Calculated properties

When Ge3As6S [P21/m] is calculated with r2SCAN+rVV10, the unit-cell volume (Z = 4) is 1015 Å³ and the volume per atom is 25.37 Å³.

When Ge3As4 [Fd-3m] is calculated with DFT (r2SCAN), the volume of the unit cell (Z = 8) is 1245 Å³.

When Nb5Pb [Cmmm] is calculated with hybrid DFT (HSE06), the unit cell volume (Z = 2) is 223.7 Å³.

We ran Stillinger-Weber (force field) on orthorhombic Zn3HgSeTe3 [Pmm2] and found that its cell volume is 224.7 Å³ and its number of formula units Z is 1.

When trigonal V2ZrBaO8 [P-3m1] is calculated with DFT (r2SCAN), the cell volume (Z = 1) is 200.5 Å³ and the volume per atom is 16.71 Å³.

We ran hybrid DFT (HSE06) on NaGaP [C2/m] and found that its conventional cell volume is 258.4 Å³ and its number of formula units Z is 4.

We ran DFT-PBEsol on orthorhombic Co6Mn5Ge [Immm] and found that its unit-cell volume (24 atoms) is 268.1 Å³.

We ran DFT (r2SCAN) on trigonal HgKRbSb [P-3m1] and found that its cell volume V (Z = 2) is 309.9 Å³ and its volume per atom is 38.74 Å³.

When Sc5GaN6 [P2/m] is calculated with DFT (r2SCAN), the conventional cell volume is 132.9 Å³, the number of formula units Z is 1 and the volume per atom is 11.08 Å³.

We ran DFT-PBEsol on tetragonal ZnCu2Sr2O2S2 [I4/mmm] and found that its unit cell volume is 274.4 Å³ and its number of atoms in the cell is 18.

When orthorhombic FeNb2Ta3 [Cmmm] is calculated with DFT (r2SCAN), the volume of the unit cell is 202.6 Å³ and the number of atoms in the cell is 12.

We ran DFT-PBEsol on MgCu2-type Mo2Hf and found that its cell volume (Z = 8) is 420.2 Å³.